{"compound": "magnesium metaphosphate", "space_group": "C2/c, monoclinic", "method": "r2SCAN", "hole eff. mass (c direction) [mₑ]": 1.4, "hole effective mass along the b axis [mₑ]": 4.1}
{"compound": "FePd3Cu", "space_group": "Cmcm", "method": "r2SCAN", "bulk elastic modulus [GPa]": 178}
{"compound": "Cd5(AsO4)3Cl", "space_group": "P63/m, hexagonal", "method": "r2SCAN", "energy above the convex hull [meV per atom]": 0.0, "atomization energy per atom [eV per atom]": 3.80, "density [g/cm3]": 5.84}
{"compound": "Y3NiAlS7", "space_group": "P63", "system": "at 600 K", "method": "r2SCAN", "median mean free path Λ of thermal energy carriers [nm]": 17, "thermal-conductivity-weighted median phonon group velocity [km s⁻¹]": 2.8, "median relaxation time τ of the heat carriers [ps]": 4.7}
{"compound": "ThPa3O8", "space_group": "R-3m, rhombohedral", "method": "r2SCAN", "reflectance at a wavelength of 450 nm [%]": 9, "reflectance at a wavelength of 550 nm [%]": 6, "reflectance at a wavelength of 633 nm [%]": 10, "reflectance at a wavelength of 650 nm [%]": 12}
{"compound": "holmium scandate", "space_group": "Pnma, orthorhombic", "system": "electron transport", "method": "r2SCAN with spin–orbit coupling", "Seebeck coefficient S at T = 600 K and doping concentration 1e+18 cm⁻³ [uV/K]": -825, "Seebeck coefficient S at T = 600 K and doping concentration 1e+19 cm⁻³ [uV/K]": -627, "Seebeck coefficient S at T = 600 K and doping concentration 1e+20 cm⁻³ [uV/K]": -429, "Seebeck coefficient S at T = 600 K and doping concentration 1e+21 cm⁻³ [uV/K]": -240}
{"compound": "Mo4Mn5CrCo2", "space_group": "C2/m, monoclinic", "method": "PBEsol", "bulk elastic modulus [GPa]": 302}
{"compound": "Ba2OSe", "space_group": "Cmc21, orthorhombic", "method": "r2SCAN+rVV10", "energy separation ΔE to the next valence band [eV]": 0.00}
{"compound": "MgTiV(PO4)3", "space_group": "Cc, monoclinic", "method": "r2SCAN+U", "single-crystal elastic constant C46 [GPa]": 0.0}
{"compound": "Ba2AlH7", "space_group": "C2/c", "system": "at 600 K", "method": "r2SCAN", "wavenumber below which modes carry 50% of the heat in a polycrystal with 100 nm grains [cm⁻¹]": 44, "wavenumber below which modes carry 90% of the heat in a polycrystal with 100 nm grains [cm⁻¹]": 93}
{"compound": "Ti3Co6NiPt2", "space_group": "C2/m, monoclinic", "method": "PBEsol", "density of electronic states g(E) within roughly 0.4 eV on either side of the Fermi level [states/eV per atom]": 1.014, "spin polarization P close to the Fermi level [%]": -37.41, "max. Γ phonon freq. (computed cell) [cm⁻¹]": 296.1, "highest spin moment of any atom [μB]": 0.926, "energy of mixing ΔE_mix (reference states: TiCo2Pt and TiCo2Ni, both in space group P4/mmm) [meV per atom]": 11.42}
{"compound": "Mg2NiIn2", "space_group": "Ibam, orthorhombic", "method": "r2SCAN", "Ni 3d orbital occupancy per atom": 9.0, "Ni 3d-band center vs. EF (occupied states) [eV]": -1.82, "In 5s orbital occupancy per atom": 1.4, "In 5s-band center vs. EF (occupied states) [eV]": -5.54, "In 5p orbital occupancy per atom": 2.7, "In 5p-band center vs. EF (occupied states) [eV]": -3.00}